Simulation summary

Sr3InCrO6 (No. 167) (at 600 K) was studied in r²SCAN+U, where its phonon frequency below which 50% of the heat is carried for a grain size of 100 nm equals 78 cm⁻¹ and its phonon frequency below which 90% of the heat is carried for a grain size of 100 nm equals 210 cm⁻¹.
olivine-type Na2ZnCl4 (at 300 K) was studied in r²SCAN, where its phonon frequency below which 50% of the heat is carried for a grain size of 100 nm equals 36 cm⁻¹ and its phonon frequency below which 90% of the heat is carried for a grain size of 100 nm equals 96 cm⁻¹.
Cd3Se2S (No. 9) (at 300 K) was studied in r²SCAN+rVV10, where its phonon frequency below which 50% of the heat is carried for a grain size of 100 nm equals 32 cm⁻¹ and its phonon frequency below which 90% of the heat is carried for a grain size of 100 nm equals 92 cm⁻¹.
Li3AlSiO5 (No. 33) (at 300 K) was studied in r²SCAN, where its phonon frequency below which 50% of the heat is carried for a grain size of 100 nm equals 114 cm⁻¹ and its phonon frequency below which 90% of the heat is carried for a grain size of 100 nm equals 277 cm⁻¹.
MoSiP3O11 (No. 167) (at 300 K) was studied in r²SCAN+U, where its phonon frequency below which 50% of the heat is carried for a grain size of 100 nm equals 57 cm⁻¹ and its phonon frequency below which 90% of the heat is carried for a grain size of 100 nm equals 195 cm⁻¹.
BaMn(BO3)2 (No. 148) (at 300 K) was studied in r²SCAN+U, where its phonon frequency below which 50% of the heat is carried for a grain size of 100 nm equals 102 cm⁻¹ and its phonon frequency below which 90% of the heat is carried for a grain size of 100 nm equals 330 cm⁻¹.
ahlfeldite (NiSeO3·2H2O) (at 300 K) was studied in r²SCAN+U, where its phonon frequency below which 50% of the heat is carried for a grain size of 100 nm equals 63 cm⁻¹ and its phonon frequency below which 90% of the heat is carried for a grain size of 100 nm equals 138 cm⁻¹.
RbYS4 (No. 125) (at 300 K) was studied in r²SCAN, where its phonon frequency below which 50% of the heat is carried for a grain size of 100 nm equals 74 cm⁻¹ and its phonon frequency below which 90% of the heat is carried for a grain size of 100 nm equals 174 cm⁻¹.